DFT results

r²SCAN+SOC predicts that PbIn₂Br₄ (C2/m) has a magnitude of the valence-band spin splitting of 0.00 meV, a spin-splitting parameter α of the valence band of 0.00 eV Å, a conduction-electron spin splitting of 0.00 meV and a conduction-band spin-splitting coefficient α of 0.00 eV Å.
r²SCAN+SOC gives PtSO₄ (platinum(II) sulfate) (P4₂/m) a magnitude of the valence-band spin splitting of 0.00 meV, a spin-splitting parameter α of the valence band of 0.00 eV Å, a conduction-electron spin splitting of 0.00 meV and a conduction-band spin-splitting coefficient α of 0.00 eV Å.
r²SCAN+SOC predicts that KLaSi(CN₂)₄ (P2₁2₁2) has a magnitude of the valence-band spin splitting of 0.00 meV, a conduction-electron spin splitting of 12 meV and a conduction-band spin-splitting coefficient α of 0.25 eV Å.
r²SCAN+SOC gives Al2Se2BrCl (Cm) a magnitude of the valence-band spin splitting of 0.00 meV, a spin-splitting parameter α of the valence band of 0.14 eV Å and a conduction-electron spin splitting of 0.00 meV.
r²SCAN+SOC predicts that calcite LuBO3 (R-3c) has a magnitude of the valence-band spin splitting of 0.00 meV, a spin-splitting parameter α of the valence band of 0.00 eV Å, a conduction-electron spin splitting of 0.00 meV and a conduction-band spin-splitting coefficient α of 0.00 eV Å.
r²SCAN+SOC gives LiRhP4O12 (C2/c) a magnitude of the valence-band spin splitting of 0.00 meV, a spin-splitting parameter α of the valence band of 0.00 eV Å, a conduction-electron spin splitting of 0.00 meV and a conduction-band spin-splitting coefficient α of 0.00 eV Å.
r²SCAN+SOC predicts that Pa2O3Br4 (C2/m) has a magnitude of the valence-band spin splitting of 0.00 meV, a spin-splitting parameter α of the valence band of 0.00 eV Å, a conduction-electron spin splitting of 0.00 meV and a conduction-band spin-splitting coefficient α of 0.00 eV Å.
r²SCAN+SOC gives Rb2K2ZnSb2 (R-3m) a magnitude of the valence-band spin splitting of 0.00 meV, a spin-splitting parameter α of the valence band of 0.00 eV Å, a conduction-electron spin splitting of 0.00 meV and a conduction-band spin-splitting coefficient α of 0.00 eV Å.
r²SCAN+SOC predicts that LiCeCuS3 (P21/m) has a magnitude of the valence-band spin splitting of 0.00 meV, a spin-splitting parameter α of the valence band of 0.00 eV Å, a conduction-electron spin splitting of 0.00 meV and a conduction-band spin-splitting coefficient α of 0.00 eV Å.
r²SCAN+SOC predicts that Ca₈As₅Cl (I-4) has a magnitude of the valence-band spin splitting of 0.00 meV and a conduction-electron spin splitting of 0.00 meV.
r²SCAN+SOC predicts that ordered Rb₁.₅Na₀.₅Te (Ibam) has a magnitude of the valence-band spin splitting of 0.00 meV, a spin-splitting parameter α of the valence band of 0.00 eV Å, a conduction-electron spin splitting of 0.00 meV and a conduction-band spin-splitting coefficient α of 0.00 eV Å.
r²SCAN+SOC gives C8H11BF4N6O2 (P-1) a magnitude of the valence-band spin splitting of 0.00 meV, a spin-splitting parameter α of the valence band of 0.00 eV Å, a conduction-electron spin splitting of 0.00 meV and a conduction-band spin-splitting coefficient α of 0.00 eV Å.
r²SCAN+SOC gives K₂TiMo₃O₁₂ (R-3m) a magnitude of the valence-band spin splitting of 0.00 meV, a spin-splitting parameter α of the valence band of 0.00 eV Å, a conduction-electron spin splitting of 0.00 meV and a conduction-band spin-splitting coefficient α of 0.00 eV Å.
r²SCAN+SOC predicts that CaB₂S₄ (R-3) has a magnitude of the valence-band spin splitting of 0.00 meV, a spin-splitting parameter α of the valence band of 0.00 eV Å, a conduction-electron spin splitting of 0.00 meV and a conduction-band spin-splitting coefficient α of 0.00 eV Å.
r²SCAN+SOC gives AgAuF₄ (silver tetrafluoroaurate) (C2/c) a magnitude of the valence-band spin splitting of 0.00 meV, a spin-splitting parameter α of the valence band of 0.00 eV Å, a conduction-electron spin splitting of 0.00 meV and a conduction-band spin-splitting coefficient α of 0.00 eV Å.
r²SCAN+SOC predicts that Ba2SnSb2 (Cmc21) has a magnitude of the valence-band spin splitting of 26 meV and a conduction-electron spin splitting of 3 meV.
r²SCAN+SOC predicts that Li₂GeSe₃ (Cc) has a magnitude of the valence-band spin splitting of 2 meV, a conduction-electron spin splitting of 6 meV and a conduction-band spin-splitting coefficient α of 0.14 eV Å.
r²SCAN+SOC gives C₁₃H₉N₃O₂ (P2₁) a magnitude of the valence-band spin splitting of 0.00 meV and a conduction-electron spin splitting of 0.00 meV.
r²SCAN+SOC predicts that C4H12Cl4S2Zr (Cc) has a magnitude of the valence-band spin splitting of 1 meV and a conduction-electron spin splitting of 16 meV.
r²SCAN+SOC gives SrGeSeO₆ (P-31c) a magnitude of the valence-band spin splitting of 0.00 meV, a spin-splitting parameter α of the valence band of 0.00 eV Å, a conduction-electron spin splitting of 0.00 meV and a conduction-band spin-splitting coefficient α of 0.00 eV Å.
r²SCAN+SOC gives C9H15NO8 (P21) a magnitude of the valence-band spin splitting of 0.00 meV and a conduction-electron spin splitting of 0.00 meV.
r²SCAN+SOC gives Sr2RhSbO6 (P21/c) a magnitude of the valence-band spin splitting of 0.00 meV, a spin-splitting parameter α of the valence band of 0.00 eV Å, a conduction-electron spin splitting of 0.00 meV and a conduction-band spin-splitting coefficient α of 0.00 eV Å.
r²SCAN+SOC predicts that dimer-phase caesium antimony iodide has a magnitude of the valence-band spin splitting of 0.00 meV, a spin-splitting parameter α of the valence band of 0.00 eV Å, a conduction-electron spin splitting of 0.00 meV and a conduction-band spin-splitting coefficient α of 0.00 eV Å.
r²SCAN+SOC predicts that RbNaYCl₅ (C2/c) has a magnitude of the valence-band spin splitting of 0.00 meV, a spin-splitting parameter α of the valence band of 0.00 eV Å, a conduction-electron spin splitting of 0.00 meV and a conduction-band spin-splitting coefficient α of 0.00 eV Å.